suolunite (Ca₂Si₂O₅(OH)₂·H₂O)
functional: r²SCAN
Ca a-axis RMS displacement at 298 K: 0.084 angstrom
u_rms(Ca) along b at 298 K: 0.085 angstrom
rms displacement of Ca along c at 298 K: 0.089 angstrom
H a-axis RMS displacement at 298 K: 0.160 angstrom
u_rms(H) along b at 298 K: 0.149 angstrom
rms displacement of H along c at 298 K: 0.140 angstrom

K2MoO2S2 (space group C2/c)
functional: r2SCAN+rVV10
O a-axis RMS displacement at 298 K: 0.158 angstrom
u_rms(O) along b at 298 K: 0.149 angstrom
rms displacement of O along c at 298 K: 0.155 angstrom
S a-axis RMS displacement at 298 K: 0.173 angstrom
u_rms(S) along b at 298 K: 0.140 angstrom
rms displacement of S along c at 298 K: 0.146 angstrom

RuIrF6 (space group R-3)
functional: r²SCAN
rms displacement of Ru along c at 298 K: 0.073 angstrom
root-mean-square displacement of ruthenium perpendicular to the c axis at 298 K: 0.072 angstrom
rms displacement of Ir along c at 298 K: 0.071 angstrom
root-mean-square displacement of iridium perpendicular to the c axis at 298 K: 0.072 angstrom
rms displacement of F along c at 298 K: 0.112 angstrom
root-mean-square displacement of fluorine perpendicular to the c axis at 298 K: 0.099 angstrom

trigonal NaLi₂AcBi₂ (space group P3̄m1, trigonal)
functional: r2SCAN+rVV10
rms displacement of Bi along c at 298 K: 0.100 angstrom
root-mean-square displacement of bismuth perpendicular to the c axis at 298 K: 0.093 angstrom